DFT results

When orthorhombic Na2HgOCl2 (No. 63) is calculated with r2SCAN+rVV10, the energy above the convex hull is 89 meV/atom, the E_coh is 2.91 eV per atom, the density ρ is 3.93 g/cm^3 and the formation energy E_f calculated with spin–orbit coupling (SOC) is -1.494 eV per atom.

We ran r2SCAN+rVV10 on monoclinic USnF6 (No. 13) and found that its energy above the convex hull is 0.0 meV/atom, its E_coh is 5.28 eV per atom, its density ρ is 6.45 g/cm^3 and its formation energy E_f calculated with spin–orbit coupling (SOC) is -3.428 eV per atom.